compound	symmetry	system	functional	remark	result
Ca3GaSn3	C2/m	-	r2SCAN	-	mean Bader charge (Ca) 1.35 e; mean Bader charge (Ga) -0.50 e; mean Bader charge (Sn) -1.19 e
TaBO4(100) (I4_1/amd)/InGaP2(100) (P-4m2) [zincblende (110)] heterojunction	-	-	r2SCAN+rVV10 with HSE06 band edges	-	valence offset (film less substrate) -3.14 eV; conduction offset (film less substrate) 0.37 eV
BaAl4S7	Pmn2_1	N_{S} center, Wyckoff position 4b at (0.25, 0.17, 0.03)	r2SCAN with HSE06 band edges	further charges may be stable	zero phonon line (electron capture at charge 0) 3.18 eV; relaxation energy (electron capture at charge 0) 0.79 eV; mean phonon energy (electron capture at charge 0) 51 meV; lower bound on the Huang Rhys factor (electron capture at charge 0) 15.6; classical barrier to nonradiative capture (electron capture at charge 0) 1.80 eV; emission peak if radiative (electron capture at charge 0) 2.39 eV
BaZnIn4	Cmcm	-	r2SCAN	-	states at the Fermi level 0.38 per eV per atom
MoGaB	Cmcm	-	r2SCAN	-	wavelength (dip in reflectance) 670 nm; reflectance (dip in reflectance) 43 %
CaLaPt2Ga2	P-3m1	-	r2SCAN	-	resistivity times mean free path along worst axis 20.6 ×10⁻¹⁶ Ω m²
Ag2ZnSiS4	I-4	-	r2SCAN+D3(BJ)-ATM	-	lowest optical phonon at the zone centre (negative if imaginary) 29.76 cm⁻¹; mean electronic relative permittivity 5.911; long-wavelength refractive index (mean over directions) 2.431; birefringence (extraordinary less ordinary index) -0.078
C12H11N3O4	P21	-	r2SCAN+rVV10	-	energy above hull 291 meV/atom; cohesive energy 5.02 eV/atom; density 1.55 g/cm³
Sc4ZrO(301) surface	C2/c	-	r2SCAN	-	surface energy 1.42 J/m²
ZnTe(111)A (F-43m) on Se(10-10) (P3_121), fit 2	-	-	r2SCAN+rVV10	-	work of separation 0.282 J/m²; shortest distance across 2.88 Å; interface dipole 0.384 eV
HoPtBi	F-43m	electrons	HSE06	-	highest power factor over relaxation time (with a coefficient of at least 100 microvolt per K, 600 K) 7.2 ×10¹⁰ W/(m K² s)
KCr(SO4)2 (potassium chromium(III) sulfate)	P-3	-	r2SCAN+U	-	electrons per atom (filled shells, K 3p) 6.0; band centre from the valence band top (filled shells, K 3p) -11.26 eV; electrons per atom (filled shells, Cr 3d) 4.0; band centre from the valence band top (filled shells, Cr 3d) -2.30 eV; electrons per atom (filled shells, S 3p) 1.2; band centre from the valence band top (filled shells, S 3p) -6.70 eV
HfN(100) (Fm-3m) on CuS2(100) (Pa-3)	-	-	r2SCAN+rVV10	-	work of separation 2.39 J/m²; shortest distance across 2.44 Å; contact potential -3.14 eV
In2GaNpBr6	R3	-	r2SCAN+rVV10	-	formation energy -1.11 eV per atom
ordered In0.25Al0.75N(10-1) surface	Cm	N-terminated, with 2 Al, N and InAlN2 beneath, from the bulk band edges	r2SCAN	-	surface electron affinity 3.49 eV
InBi2AsTa4O16	P1	-	r2SCAN	-	theoretical band gap 3.18 eV
Ta2Sn2S7Se	P3m1	-	HSE12s	-	density of states within about 0.4 eV of the Fermi level 0.262 states/eV per atom
monolayer MoSSe (Se side down) on MoSi2(110)	-	-	r2SCAN+rVV10 with HSE06 band edges	this method failed a lab check: a barrier's change between two contacts, against spectra	electron barrier 0.655 eV; hole barrier 1.29 eV
Sr2BiTaO6	C2/m	-	r2SCAN	-	mean electronic relative permittivity 4.995; long-wavelength refractive index (mean over directions) 2.235
thortveitite-type Ca2As2O7	C2/m	(001) surface, ending in half a plane of Ca over 2 O	r2SCAN	-	filled surface states above valence top 0.64 eV; tensile surface stress averaged over directions -0.2 N/m
TaFe2	P63/mmc	-	r2SCAN	-	reflectance (450 nm) 58 %; reflectance (550 nm) 62 %; reflectance (633 nm) 59 %; reflectance (650 nm) 59 %
Ba2PtSe	R-3m	-	HSE06	-	theoretical band gap 2.09 eV
BiGeTe3	P-31m	-	r2SCAN+rVV10	-	layer ionisation energy 5.47 eV; layer electron affinity 4.11 eV; layer thickness between outermost nuclei 4.03 Å; layer strain when freed -0.4 %; layer spacing in the crystal 7.26 Å; shortest contact between layers 4.05 Å
Bi2Se2S	R3m	Bi vacancy, site 3a at 0 0 0.2, in the growth that favours it most	r2SCAN+rVV10 with HSE06 band edges	-	formation energy with Fermi level in mid gap 1.06 eV